Calculated properties

According to DFT-r2SCAN, AlGa5In2 (#2) has an elastic constant C11 of 104 GPa, an elastic constant C12 of 45.9 GPa, an elastic constant C13 of 37.5 GPa, an elastic constant C22 of 61.0 GPa, an elastic constant C23 of 38.4 GPa and an elastic constant C33 of 79.0 GPa.
At the GW (G0W0@r²SCAN) level, Cd2Zn2Te3Se (C2) shows a calculated band gap of 1.98 eV.
At the r²SCAN+rVV10 level, Pm-3m Pd3Sn(111) on Fm-3m LaS(100) shows a work of separation per unit area of 1.90 J/m^2, a minimum distance across the interface d_min of 2.72 Å and a CPD of 2.71 eV.
At the r²SCAN+U level, Pu2PbKCl8 (#10) shows a Pb 6s partial density of states at the Fermi level per eV per Pb atom of 0.001, a Pb 6p partial density of states at the Fermi level per eV per Pb atom of 0.046, a Pu 6d partial density of states at the Fermi level per eV per Pu atom of 0.013, a Pu 5f partial density of states at the Fermi level per eV per Pu atom of 2.37 and a Cl 3p partial density of states at the Fermi level per eV per Cl atom of 0.020.